Calculated properties

AgAl<sub>3</sub>Sb<sub>2</sub>Te<sub>2</sub> [P-4m2, tetragonal] by PBEsol, with HSE06's band energies => weighted hole mobility, the mobility times the density-of-states mass to the power 3/2 82 cm²/(V s), hole mobility in the basal plane, where the crystal is tetragonal, trigonal or hexagonal 410 cm²/(V s)
tetragonal BaO<sub>2</sub>(110) covered by cementite-type Cr<sub>3</sub>C(001) by r²SCAN+rVV10 => shortest distance across 1.89 Å, interface dipole 3.95 eV